DFT results

Compound & Space group & Method & Peak center of the strongest Raman line [cm⁻¹] & Percentage contribution of the strongest mode to the total integrated Raman intensity & Scattering efficiency of the strongest Raman-active phonon [×10⁻⁹ per cm per sr] & Raman efficiency summed over all modes [×10⁻⁹ per cm per sr] & ⟨ε$_∞$⟩ \\
\hline
As$_4$CdGe$_2$Mg & I$\bar{4}$ & r2SCAN+rVV10 and r2SCAN & 103 & 21 & 3500 & 16000 & 11.67 \\
B$_2$Ba$_2$MgO$_6$ & R$\bar{3}$m & r²SCAN & 62 & 59 & 110 & 180 & 3.27 \\